Al9PtNi2 (space group P4/mmm) / PET-OMat-S (machine-learned potential) / unit cell volume (12 atoms) 172.2 Å³
CoIrNiAl (space group Pmmm, orthorhombic) / MS-B86bl / unit cell volume (4 atoms) 49.14 Å³
ScLuO₃ (space group P3m1, trigonal) / SevenNet-l3i5+D3(BJ) (machine-learned potential) / unit cell volume (5 atoms) 58.65 Å³
BaSrCu2Se2F2 (space group P4mm) / SevenNet-l3i5 (machine-learned potential) / unit-cell volume (8 atoms) 158.4 Å³